At the MACE-MPA-0 (machine-learned potential) level, La4Ga2Al4SnGe [Imm2] shows a unit cell volume of 598.5 Å³ and a number of formula units Z of 2. According to PBE+U, monoclinic Li₅V₂O₆ (lithium vanadium oxide) [Cc] has a unit cell volume of 487.2 Å³ and a number of atoms in the cell of 52. According to PET-OMat-S (machine-learned potential), tetragonal intermetallic MnIr₃ [P4/mmm] (remark: not the ground state) has a unit cell volume of 55.69 Å³ and a number of formula units Z of 1. According to r²SCAN, cubic KNa₂P (potassium sodium phosphide) [Fm3̄m] has a unit cell volume of 368.0 Å³ and a number of formula units Z of 4. According to r²SCAN, Ga3W(NO2)4(NO3)16 [P1] has a unit cell volume of 1067 Å³, a number of formula units Z of 1 and a volume per atom of 13.34 Å³. According to HSE, CuAlSn2O6 [R3] has a unit cell volume (hexagonal axes, 30 atoms) of 325.1 Å³ and a volume per atom of 10.84 Å³. At the r²SCAN level, orthorhombic intermetallic Y₂PdSn [Amm2] shows a unit cell volume (8 atoms) of 201.4 Å³. According to GGA-PBEsol, Ti2W2C3 [C2/m] has a unit cell volume (14 atoms) of 154.7 Å³. According to r2SCAN+D4, CFN [Imm2] has a unit cell volume of 96.29 Å³, a number of formula units Z of 2 and a volume per atom of 16.05 Å³. According to GGA-PBEsol, tetragonal ordered In₀.₈Al₀.₂P₀.₈Sb₀.₂ [I4̄] has a unit cell volume (20 atoms) of 514.0 Å³. At the r2SCAN-L level, tetragonal ZrTa₂Si₂ (zirconium tantalum silicide) [P4/mbm] shows a unit cell volume of 165.3 Å³, a number of atoms in the cell of 10 and a volume per atom of 16.53 Å³. At the WC level, tetragonal intermetallic WCoCuAl [P4mm] shows a unit cell volume of 50.68 Å³, a number of atoms in the cell of 4 and a volume per atom of 12.67 Å³. According to Stillinger-Weber (force field), trigonal ordered Cd₀.₁₂₅Hg₀.₈₇₅S₀.₇₅Te₀.₂₅ [P3m1] has a unit cell volume of 430.5 Å³, a number of atoms in the cell of 16 and a volume per atom of 26.90 Å³. At the PET-OMAD-S (machine-learned potential) level, CaGa2S4 [Cccm] shows a unit cell volume (Z = 4) of 598.3 Å³. According to DFT-LDA, AlIn2Se2S2 [C2/m] has a unit cell volume (14 atoms) of 295.0 Å³ and a volume per atom of 21.07 Å³. At the r²SCAN level, tetragonal intermetallic Fe₃RuPd₁₂ [P4/mmm] shows a unit cell volume (16 atoms) of 232.6 Å³ and a volume per atom of 14.54 Å³.